Task: estimate the r2SCAN+rVV10 shifted to the HSE06 gap result for BiAuCaBa (space group F-43m, cubic).
Answer: refractive index at long wavelengths 4.78, electronic permittivity 22.9, refractive index at 589 nm 4.03, onset of direct absorption at 1 per μm 1.03 eV, calculated onset above band gap 0.40 eV and onset of direct absorption at 10 per μm 1.03 eV